Computed values

1. CdSnSbP [Cc, No. 9], V_P defect, Δμ at the growth limit of lowest defect ΔH_f: r2SCAN+rVV10 with HSE06 band edges (remark: further charges may be stable) formation energy with Fermi level in mid gap 1.19 eV
2. orthorhombic strontium bismuth niobate, Hᵢ defect, Δμ at the growth limit of lowest defect ΔH_f: r2SCAN with HSE06 band edges formation energy with Fermi level in mid gap -0.25 eV
3. Sr3Co(CN)3 [P63/m], S on N's site, in the growth that favours it most: r2SCAN with HSE06 band edges (remark: further charges may be stable) formation energy with Fermi level in mid gap 3.42 eV
4. SrCuSb [P63/mmc], interstitial Sb, in the growth that favours it most: r2SCAN+rVV10 with HSE06 band edges (remark: further charges may be stable) formation energy with Fermi level in mid gap 1.98 eV
5. ordered Sc₀.₂₅Ga₀.₇₅N [Cm, No. 8], N_Ga defect, Wyckoff position 2a at (0.5, 0, 0.49), chemical potentials most favourable to the defect: r2SCAN with HSE06 band edges (remark: further charges may be stable) formation energy with Fermi level in mid gap 7.07 eV
6. La₃CuSiS₇ [P6₃, No. 173], Cu_La defect, Δμ at the growth limit of lowest defect ΔH_f: r2SCAN with HSE06 band edges formation energy with Fermi level in mid gap 1.41 eV
7. 2H-WS2 [P63/mmc], interstitial As, in the growth that favours it most: r2SCAN+rVV10 with HSE06 band edges formation energy with Fermi level in mid gap 4.74 eV
8. ordered Ge₀.₃₁₂₅Si₀.₆₈₇₅ [Cm, No. 8], B_Ge defect, Wyckoff position 2a at (0.53, 0, 0.61), chemical potentials most favourable to the defect: r2SCAN with HSE06 band edges formation energy with Fermi level in mid gap 0.62 eV